DFT results

Ba₄Te₃Se [Cmmm, no. 65] | r2SCAN with spin–orbit coupling | intrinsic Seebeck coefficient at 900 K with DOS scattering: -499 μV/K
Ag₂SrBaSb₂ [P3̄m1, no. 164] | HSE06 hybrid DFT | calculated electronic band gap: 0.46 eV
AmI₃O₉ [P2₁/c, no. 14] | r2SCAN meta-GGA | average net Bader charge per Am atom: 2.29 e | average net Bader charge per I atom: 2.69 e | average net Bader charge per O atom: -1.15 e
RbAcSeTe [R3m] | r2SCAN+D3(BJ) (remark: doubtful: it includes the strain energy of another functional's geometry) | E_form: -1.94 eV/atom
BeCdTe₂ [Pna2₁, no. 33] | Kwant, on bands from HSE06 with spin-orbit coupling | tunnel diode peak current density JP: -2.5 log₁₀ of A/cm² | tunnelling resistance at zero bias: 0.6 log₁₀ of Ω cm² | tunneling current density at 0.3 V reverse bias: 0.43 log₁₀ of A/cm²
Sc₆C₂NS₃ (1 3 1) surface [C2/m, no. 12], terminated by 3 Sc over C₂NS₃ | r2SCAN meta-GGA | outward relaxation of surface Sc atoms relative to the slab center: -0.15 Å
V4Ru5Ga [P4/mmm] | r2SCAN meta-GGA | interband imaginary permittivity ε″ at 3 eV: 32 | interband imaginary permittivity ε″ at 5 eV: 12
tetragonal strontium orthotitanate (001) covered by cubic gallium phosphide (100) | r2SCAN+rVV10 with HSE06 band edges | valence band offset of GaP with respect to Sr₂TiO₄: 2.48 eV | conduction band offset of GaP with respect to Sr₂TiO₄: 1.16 eV
Ba2PI [R-3m], temperature: 300, bands: hse06, carriers: holes, doping: 19 | strained cells' levels (r2SCAN, without spin-orbit coupling) | deformation potential constant for holes: 1.6 eV
potassium tetrafluoronickelate(II) (K₂NiF₄) [I4/mmm, no. 139] | r2SCAN+U | net magnetization: 0.00 μB/atom
Sr₃BaSi₂ [Pmc2₁, no. 26], conduction-band electrons | r2SCAN with spin–orbit coupling (remark: The undoped crystal's own electrons and holes change the coefficient by 10 μV/K or more up to 10¹⁸ per cm³ at 600 K and up to 10¹⁹ at 900 K, and the second set's often at heavier doping and lower temperature too. Those values hang on the gap, and on giving electrons and holes the same relaxation time. r2SCAN usually makes a gap too narrow. HSE06 gives these bands a gap of 0.56 eV) | S at carrier concentration 1e+18 cm⁻³ and T = 600 K: -248 μV/K | S at carrier concentration 1e+19 cm⁻³ and T = 600 K: -234 μV/K | S at carrier concentration 1e+20 cm⁻³ and T = 600 K: -95 μV/K
chalcopyrite AlGaN₂, at 300 kelvin | r2SCAN meta-GGA | grain-interior phonon thermal conductivity parallel to a at 100 nm grain size: 27 W m⁻¹ K⁻¹ | κL ∥ b (within one 100 nm grain): 27 W m⁻¹ K⁻¹ | grain-interior phonon thermal conductivity parallel to c at 100 nm grain size: 28 W m⁻¹ K⁻¹
AsInS₂ [R3m, no. 160] | DFT (PBEsol) | frequency of the lowest Γ-point optical mode (negative values denote imaginary frequencies): 59.24 cm⁻¹
AuPt₉Mg₂ [P4/mmm, no. 123] | r2SCAN meta-GGA | shortest Mg–Pt bond length: 2.76 Å | shortest Pt–Pt distance: 2.77 Å | shortest Pt–Au bond length: 2.78 Å
Sn₄Ni₈CaSr [I422, no. 97] | r2SCAN meta-GGA | average net Bader charge per Sr atom: 1.33 e | average net Bader charge per Ca atom: 1.39 e | average net Bader charge per Ni atom: -0.38 e | average net Bader charge per Sn atom: 0.09 e
V₂ThHgO₈ [I4̄m2, no. 119] | r2SCAN meta-GGA | electron effective mass: 1.50 mₑ
NiCoHfSi₃ [R3m, no. 160], (0001) in-plane biaxial strain of +1.5% | r2SCAN meta-GGA | cell parameter a: 3.920 Å | c: 19.78 Å | density ρ: 7.202 g/cc | mean NN distance: 2.354 Å | minimum distance from Co to its nearest neighbors: 2.331 Å | longest Co–X distance (X = first-shell neighbor): 2.522 Å
InZnTi₆ [P4/mmm, no. 123] | r2SCAN meta-GGA | reflectance at 450 nm: 51 % | reflectance at 550 nm: 54 % | reflectance at 633 nm: 58 % | reflectance at 650 nm: 58 %
A15 niobium-germanium, neutral Nb-site vacancy | r2SCAN with the RPA's correction | RPA-corrected vacancy formation energy of the least electronegative element: 1.92 eV
Ba [Im-3m] | HSEsol | density of states N(E) averaged over approximately EF ± 0.2 eV: 0.992 states/eV per atom | mean carrier speed at the Fermi energy: 4.681 10⁵ m/s
IrLiRb₂Br₆ [P3̄m1, no. 164] | DD-RSH-CAM | calculated electronic band gap: 4.97 eV
CdSeO4·H2O [P21/c] | r2SCAN meta-GGA | bulk modulus B0: 36 GPa
RuNbSb half-Heusler, 121Sb Mössbauer spectrum | r2SCAN meta-GGA | isomer shift at Sb nuclei (InSb standard): 2.83 mm/s | eQV_zz(Sb): 0.00 mm/s
2H-WSe2 [P63/mmc], Ni on W's site, in the growth that favours it most | r2SCAN+rVV10 with HSE06 band edges (remark: further charges may be stable) | defect formation energy at the valence band maximum (q = -4): 7.92 eV